Simulation summary

1. orthorhombic Y₂Zn₅In [Cmcm]: r2SCAN number of electrons in occupied 4d states per Y atom 2.5, centre of gravity of the occupied Y 4d states with respect to the Fermi energy -1.91 eV, number of electrons in occupied 3d states per Zn atom 10, centre of gravity of the occupied Zn 3d states with respect to the Fermi energy -7.37 eV, number of electrons in occupied 5s states per In atom 1.3, centre of gravity of the occupied In 5s states with respect to the Fermi energy -5.91 eV
2. KEu(CO3)2 [C2/c]: r2SCAN number of electrons in occupied 3p states per K atom 6.0, DOS-weighted average of E − E_VBM over occupied K 3p states -11.58 eV, number of electrons in occupied 5d states per Eu atom 1.1, DOS-weighted average of E − E_VBM over occupied Eu 5d states -4.39 eV, number of electrons in occupied 4f states per Eu atom 6.2, DOS-weighted average of E − E_VBM over occupied Eu 4f states -1.09 eV
3. monoclinic Ca₄LaO(BO₃)₃ [Cm]: r2SCAN number of electrons in occupied 5d states per La atom 1.1, DOS-weighted average of E − E_VBM over occupied La 5d states -2.23 eV, number of electrons in occupied 4f states per La atom 0.2, DOS-weighted average of E − E_VBM over occupied La 4f states -1.20 eV, number of electrons in occupied 2p states per B atom 1.1, DOS-weighted average of E − E_VBM over occupied B 2p states -4.14 eV
4. trigonal K₃U₂NpO₉ [P3̄m1]: r2SCAN+U number of electrons in occupied 6d states per Np atom 1.6, DOS-weighted average of E − E_VBM over occupied Np 6d states -3.84 eV, number of electrons in occupied 5f states per Np atom 3.6, DOS-weighted average of E − E_VBM over occupied Np 5f states -1.71 eV, number of electrons in occupied 2p states per O atom 4.7, DOS-weighted average of E − E_VBM over occupied O 2p states -2.89 eV
5. monoclinic Na₃MnSiO₄(CO₃) [P2₁/m]: r2SCAN+U number of electrons in occupied 3d states per Mn atom 4.9, DOS-weighted average of E − E_VBM over occupied Mn 3d states -3.32 eV, number of electrons in occupied 3p states per Si atom 0.9, DOS-weighted average of E − E_VBM over occupied Si 3p states -4.30 eV, number of electrons in occupied 2p states per C atom 1.4, DOS-weighted average of E − E_VBM over occupied C 2p states -6.68 eV
6. C14H8N2 [P21/c]: r2SCAN+rVV10 number of electrons in occupied 2p states per C atom 2.8, DOS-weighted average of E − E_VBM over occupied C 2p states -4.73 eV, number of electrons in occupied 1s states per H atom 0.7, DOS-weighted average of E − E_VBM over occupied H 1s states -5.74 eV, number of electrons in occupied 2p states per N atom 3.5, DOS-weighted average of E − E_VBM over occupied N 2p states -3.16 eV
7. MgSc3S4 [I4/mmm]: r2SCAN number of electrons in occupied 3d states per Sc atom 2.0, number of electrons in occupied 3p states per S atom 4.9, centre of gravity of the occupied S 3p states with respect to the Fermi energy -5.62 eV
8. tetragonal Ba₃Nb₂O₅S₂ [I4/mmm]: r2SCAN number of electrons in occupied 3p states per S atom 5.1, centre of gravity of the occupied S 3p states with respect to the Fermi energy -3.13 eV
9. orthorhombic Sc₃Zn₂Sn [Cmmm]: r2SCAN number of electrons in occupied 5p states per Sn atom 3.4, centre of gravity of the occupied Sn 5p states with respect to the Fermi energy -2.98 eV
10. monoclinic Ca₂LaYS₄ [P2/m]: r2SCAN number of electrons in occupied 5d states per La atom 2.2, number of electrons in occupied 4f states per La atom 0.2, centre of gravity of the occupied La 4f states with respect to the Fermi energy -3.23 eV, number of electrons in occupied 4d states per Y atom 2.0, number of electrons in occupied 3p states per S atom 5.0, centre of gravity of the occupied S 3p states with respect to the Fermi energy -4.79 eV
11. monoclinic CdAu₂F₁₂ [C2/c]: r2SCAN number of electrons in occupied 4d states per Cd atom 9.9, DOS-weighted average of E − E_VBM over occupied Cd 4d states -5.28 eV, number of electrons in occupied 5d states per Au atom 7.9, DOS-weighted average of E − E_VBM over occupied Au 5d states -5.00 eV, number of electrons in occupied 2p states per F atom 5.5, DOS-weighted average of E − E_VBM over occupied F 2p states -2.17 eV
12. monoclinic Co₃GeSe₅ [P2/m]: r2SCAN number of electrons in occupied 4p states per Se atom 4.3, centre of gravity of the occupied Se 4p states with respect to the Fermi energy -4.59 eV